We ran r²SCAN+rVV10 on Ba6Te3SI2 [C2/m] and found that its sulfur 3p occupation number per atom is 5.4, its occupied S 3p band centre relative to E$_{F}$ is -3.87 eV, its iodine 5p occupation number per atom is 5.7 and its occupied I 5p band centre relative to E$_{F}$ is -5.65 eV.

We ran DFT (r2SCAN) on Y$_{3}$ScO [Pm-3m] and found that its yttrium 4d occupation number per atom is 2.0, its occupied Y 4d band centre relative to E$_{F}$ is -1.34 eV, its scandium 3d occupation number per atom is 1.7, its occupied Sc 3d band centre relative to E$_{F}$ is -0.66 eV, its oxygen 2p occupation number per atom is 4.9 and its occupied O 2p band centre relative to E$_{F}$ is -5.66 eV.

We ran DFT (r2SCAN) on ScCo$_{2}$Ga$_{3}$ [P6/mmm] and found that its scandium 3d occupation number per atom is 1.8, its occupied Sc 3d band centre relative to E$_{F}$ is -1.80 eV, its cobalt 3d occupation number per atom is 7.9, its occupied Co 3d band centre relative to E$_{F}$ is -1.79 eV, its gallium 4s occupation number per atom is 1.0 and its occupied Ga 4s band centre relative to E$_{F}$ is -7.35 eV.

We ran r²SCAN+rVV10 on Y(SeH)Se [Pmn2$_{1}$] and found that its yttrium 4d occupation number per atom is 1.7, its hydrogen 1s occupation number per atom is 0.6, its hydrogen 1s band centre (filled states only, valence band top at zero) is -4.44 eV, its selenium 4p occupation number per atom is 4.6 and its selenium 4p band centre (filled states only, valence band top at zero) is -1.98 eV.

When Ti$_{2}$IrSe$_{6}$ [C2/m] is calculated with r²SCAN+rVV10, the titanium 3d occupation number per atom is 2.7, the occupied Ti 3d band centre relative to E$_{F}$ is -2.74 eV, the iridium 5d occupation number per atom is 7.6, the occupied Ir 5d band centre relative to E$_{F}$ is -3.20 eV, the selenium 4p occupation number per atom is 4.4 and the occupied Se 4p band centre relative to E$_{F}$ is -3.08 eV.

When K$_{3}$TlCl$_{4}$ [I4/mmm] is calculated with r²SCAN+rVV10, the potassium 3p occupation number per atom is 6.0, the potassium 3p band centre (filled states only, valence band top at zero) is -12.52 eV, the thallium 6s occupation number per atom is 1.9, the thallium 6s band centre (filled states only, valence band top at zero) is -3.52 eV, the thallium 6p occupation number per atom is 0.8 and the chlorine 3p occupation number per atom is 5.7.

When Ni$_{15}$CuAl$_{4}$ [P4/mmm] is calculated with DFT (r2SCAN), the nickel 3d occupation number per atom is 8.9, the occupied Ni 3d band centre relative to E$_{F}$ is -2.06 eV, the copper 3d occupation number per atom is 9.7, the occupied Cu 3d band centre relative to E$_{F}$ is -3.09 eV, the aluminum 3p occupation number per atom is 2.4 and the occupied Al 3p band centre relative to E$_{F}$ is -4.37 eV.

When ordered VMnFeGe$_{0.5}$Si$_{0.5}$ [P-4m2] is calculated with DFT (r2SCAN), the germanium 4s occupation number per atom is 1.3, the occupied Ge 4s band centre relative to E$_{F}$ is -10.54 eV, the germanium 4p occupation number per atom is 3.2, the occupied Ge 4p band centre relative to E$_{F}$ is -4.86 eV, the silicon 3p occupation number per atom is 3.1 and the occupied Si 3p band centre relative to E$_{F}$ is -4.75 eV.

We ran DFT (r2SCAN) on Fe4Ir2AlSi [P-4m2] and found that its iron 3d occupation number per atom is 6.8, its occupied Fe 3d band centre relative to E$_{F}$ is -2.68 eV, its iridium 5d occupation number per atom is 8.2, its occupied Ir 5d band centre relative to E$_{F}$ is -3.77 eV, its aluminum 3p occupation number per atom is 2.6 and its occupied Al 3p band centre relative to E$_{F}$ is -4.28 eV.

When Ba$_{3}$Sn$_{2}$ [P4$_{3}$2$_{1}$2] is calculated with DFT (r2SCAN), the barium 5p occupation number per atom is 6.0, the barium 5p band centre (filled states only, valence band top at zero) is -14.02 eV, the tin 5s occupation number per atom is 1.7, the tin 5s band centre (filled states only, valence band top at zero) is -6.40 eV, the tin 5p occupation number per atom is 4.0 and the tin 5p band centre (filled states only, valence band top at zero) is -1.06 eV.

When Zr$_{4}$Ni$_{3}$As$_{8}$ [P-4m2] is calculated with DFT (r2SCAN), the arsenic 4p occupation number per atom is 3.6 and the occupied As 4p band centre relative to E$_{F}$ is -4.16 eV.

We ran DFT (r2SCAN) on Hf$_{2}$Ru$_{5}$GeB$_{2}$ [P4/mbm] and found that its germanium 4p occupation number per atom is 2.7, its occupied Ge 4p band centre relative to E$_{F}$ is -4.04 eV, its boron 2p occupation number per atom is 2.4 and its occupied B 2p band centre relative to E$_{F}$ is -4.19 eV.

We ran DFT (r2SCAN) on MgPd$_{4}$Au$_{3}$ [I4/mmm] and found that its palladium 4d occupation number per atom is 9.5, its occupied Pd 4d band centre relative to E$_{F}$ is -2.21 eV, its gold 5d occupation number per atom is 9.7 and its occupied Au 5d band centre relative to E$_{F}$ is -4.16 eV.

When Sr$_{8}$P$_{5}$H [I-4] is calculated with r²SCAN+rVV10, the phosphorus 3p occupation number per atom is 4.9, the phosphorus 3p band centre (filled states only, valence band top at zero) is -1.02 eV, the hydrogen 1s occupation number per atom is 1.6 and the hydrogen 1s band centre (filled states only, valence band top at zero) is -3.05 eV.

We ran DFT (r2SCAN) on MnAsS [P2$_{1}$/c] and found that its sulfur 3p occupation number per atom is 4.7 and its occupied S 3p band centre relative to E$_{F}$ is -4.67 eV.

When La2YIn [I4/mmm] is calculated with DFT (r2SCAN), the indium 5s occupation number per atom is 1.2, the occupied In 5s band centre relative to E$_{F}$ is -5.41 eV, the indium 5p occupation number per atom is 2.2 and the occupied In 5p band centre relative to E$_{F}$ is -1.48 eV.